Simulation summary

| Crystal | Symmetry | Theory | Formation energy [eV per atom] |
|---|---|---|---|
| Ta2Co5NiAl4 | No. 139 | r2SCAN+rVV10 | -0.40 |